Calculated properties

Y6Cu6TeSe2 (space group P-62m, #189) / DFT (PBEsol) / unit-cell volume (Z = 1) 319.5 Å³
BaCuBSe3 (space group C2/m, #12) / DFT (PBEsol) / volume of the conventional unit cell (Z = 4) 561.9 Å³
Au3SBr (space group Pmma, #51) / r²SCAN+rVV10 / unit cell volume (Z = 2) 245.7 Å³
Zr3ZnC (space group Cmcm, #63) / DFT (r2SCAN) / volume of the conventional unit cell 355.0 Å³ / number of atoms in the cell 20
CsTlPb2F6 (space group R3, #146) / r²SCAN+rVV10 / volume of the conventional unit cell (hexagonal axes) 611.1 Å³ / number of atoms in the cell 30 / volume per atom 20.37 Å³
RbTl4F12 (space group Im-3m, #229) / DFT (r2SCAN) / cell volume 681.4 Å³ / number of formula units Z 2
Sc2HfO2 (space group Immm, #71) / DFT (PBEsol) / unit cell volume 132.7 Å³ / number of atoms in the cell 10
genthelvite (Zn4Be3Si3O12S) / DFT (r2SCAN) / cell volume V 531.8 Å³ / number of atoms in the cell 46 / volume per atom 11.56 Å³
InGaSnGe2Te (space group Pmma, #51) / r²SCAN+rVV10 / unit-cell volume (Z = 2) 348.0 Å³ / volume per atom 29.00 Å³
MnFe8Co3Ni4 (space group P4mm, #99) / DFT (PBEsol) (remark: doubtful) / volume of the unit cell (Z = 1) 170.4 Å³ / volume per atom 10.65 Å³
KSe8 (space group I-4m2) / DFT-LDA / unit cell volume (Z = 2) 560.8 Å³ / volume per atom 31.15 Å³
TaNb (space group Pm-3m, #221) / MACE-MPA-0 (machine-learned potential) / unit cell volume 36.54 Å³ / number of formula units Z 1
Sr2Cu3GaSn4 (space group P-4m2, #115) / DFT (PBEsol) / cell volume (Z = 1) 221.7 Å³ / volume per atom 22.17 Å³
Ba2BiMgS5 (space group Cmc21, #36) / r²SCAN+rVV10 / unit cell volume (Z = 4) 952.9 Å³
Rb5AuI4 (space group I4/mmm, #139) / DFT-LDA / unit cell volume 873.8 Å³ / number of atoms in the cell 20
LiBiSSe (space group R3m, #160) / PET-OMAD-S (machine-learned potential) / cell volume V (hexagonal axes) 264.5 Å³ / number of atoms in the cell 12